Simulation summary

Q: What does r2SCAN+U give for Sr₃YCr₂O₈ (P1)?
A: The main component Vzz of the EFG tensor at Y is -7.40 ×10²¹ V/m² and the EFG asymmetry parameter η at the Y site is 0.42.